DFT results

HgCdSeS [R3m], S vacancy by the study of a defect in DD-RSH-CAM (with r2SCAN+rVV10's lattice and size correction) => DD-RSH-CAM depth of the deepest anion vacancy defect level, measured from the nearer of the VBM and CBM 0.24 eV, donor level below the CBM (DD-RSH-CAM) 0.24 eV